First-principles data

AuIn$_{2}$ intermetallic [I4/mcm] by DFT-r2SCAN -> net moment 0.00 μB/atom